Compound	Symmetry	Theory	Remark	B/G ratio	Compressional wave velocity [km s⁻¹]	S-wave velocity VS [km s⁻¹]	Debye velocity [km s⁻¹]	T_Debye [K]	κph,min [W m-1 K-1]
monoclinic Al₄₅V₇	C2/m	DFT-r2SCAN	metallic, and in good metals electrons carry most of the heat	1.47	7.97	4.76	5.27	625	1.5
tetragonal AlMg₄Ca₅	P4/mmm	DFT-r2SCAN	metallic, and in good metals electrons carry most of the heat	1.65	5.38	3.11	3.46	331	0.67
monoclinic AlAu₈Cu₂	C2/m	DFT-r2SCAN	metallic, and in good metals electrons carry most of the heat	6.34	3.36	1.21	1.38	162	0.50
trigonal AgYP₂Se₆	P3̄1c	r2SCAN+rVV10	-	1.92	3.05	1.69	1.88	190	0.41
orthorhombic CuCs₃Cl₅	Ibam	r2SCAN+rVV10	-	1.85	2.71	1.52	1.69	156	0.31
orthorhombic GaAgCa₃	Cmcm	DFT-r2SCAN	metallic, and in good metals electrons carry most of the heat	1.65	4.03	2.33	2.59	253	0.52
Mg3Zn9Ga2	Immm	DFT-r2SCAN	metallic, and in good metals electrons carry most of the heat	3.17	4.15	1.95	2.20	258	0.70
hexagonal InZnLa	P6₃/mmc	DFT-r2SCAN	metallic, and in good metals electrons carry most of the heat	1.40	4.13	2.50	2.76	277	0.58
Ti3Ir2Ga	P4/mmm	DFT-r2SCAN	metallic, and in good metals electrons carry most of the heat	1.96	5.15	2.84	3.16	379	0.97
monoclinic Pt₃Mg₂O₈	C2/m	DFT-r2SCAN	-	2.59	4.99	2.52	2.82	371	1.1
cubic Al₅AgTe₈	F4̄3m	r2SCAN+rVV10	-	2.88	3.91	1.90	2.14	210	0.47
Li3YSe3	R-3	DFT-r2SCAN	-	1.53	4.54	2.68	2.97	315	0.70
tetragonal Ga₂CuSe₄	I4̄2m	DFT-r2SCAN	metallic, and in good metals electrons carry most of the heat	2.13	3.69	1.98	2.21	231	0.52
orthorhombic TiSr₂BaO₅	Immm	DFT-r2SCAN	-	1.91	6.07	3.37	3.76	452	1.2
tetragonal AlYLa₂N	P4/mmm	r2SCAN+rVV10	metallic, and in good metals electrons carry most of the heat	1.52	5.15	3.05	3.38	345	0.74
tetragonal CrKF₃	P4/mmm	r2SCAN+U	-	2.56	5.61	2.84	3.19	389	1.1